DFT results

alpha-tantalum | r2SCAN meta-GGA | unit cell volume (2 atoms): 36.10 Å³
RbTiF5 (space group P2_1, no. 4) | r²SCAN+U | cell volume V: 222.5 Å³ | number of atoms in the cell: 14 | volume per atom: 15.89 Å³
ordered W0.5Mo0.5O3 (space group Pm, no. 6) | r²SCAN+rVV10 | conventional cell volume (8 atoms): 98.24 Å³
Zn2Hg2TeSe3 (space group Cm, no. 8) | r2SCAN meta-GGA | cell volume (16 atoms): 439.1 Å³ | volume per atom: 27.45 Å³
Na3TeF (space group Pm-3m, no. 221) | HSE06+D3 | volume of the conventional unit cell: 94.35 Å³ | number of formula units Z: 1 | volume per atom: 18.87 Å³
Hf3O5 (space group P6_3/mmc, no. 194) | r2SCAN meta-GGA | volume of the unit cell (16 atoms): 193.4 Å³
SnSiS2Te2 (space group P21) | HSE06+D3(BJ) | cell volume V: 352.3 Å³ | number of formula units Z: 2 | volume per atom: 29.36 Å³
ordered PbSe0.75Te0.25 (space group P2_1/m, no. 11) | PET-OMat-S (machine-learned potential) | unit cell volume: 501.5 Å³ | number of atoms in the cell: 16